crystal & symmetry & method & remark & net magnetization [μB/atom] & measured \\
\hline
Cu2Sb-type Mn$_{2}$Sb & - & BLYP & - & 0.43 & saturation moment per atom = 0.624 μB (Cu2Sb (C38) type, extrapolated to 0 K, magnetization) \\
YSi$_{2}$ & Cmmm, #65 & DFT-r2SCAN & - & 0.00 & - \\
Bi$_{3}$Ni$_{2}$TaO$_{9}$ & P2$_{1}$/c, #14 & r²SCAN+U & - & 0.00 & - \\
ScVPd$_{6}$ & P4/mmm, #123 & DFT-r2SCAN & - & 0.00 & - \\
HgZnSn2Sb4 & I-4 & r²SCAN+rVV10 & - & 0.00 & - \\
Ag$_{13}$In$_{7}$Ga$_{7}$IO$_{28}$ & P3, #143 & HSEsol & - & 0.00 & - \\
SrCu$_{4}$P$_{3}$ & P4/mmm, #123 & DFT-r2SCAN & - & 0.00 & - \\
Ba$_{2}$Pu$_{2}$O$_{7}$ & Imma, #74 & DFT-r2SCAN & - & 0.00 & - \\
SrZrO3 & Pnma & DFT-r2SCAN & - & 0.00 & - \\
BaMgSn$_{2}$Se$_{6}$ & C2/m, #12 & DFT-r2SCAN & - & 0.00 & - \\
Cr$_{4}$ZnGaC$_{2}$ & P$\bar{6}$m2, #187 & DFT-r2SCAN & - & 0.06 & - \\
NdCo4B4 & P4_2/n & DFT-r2SCAN & 4f moments left out; the magnetic order is undecided & 0.00 & - \\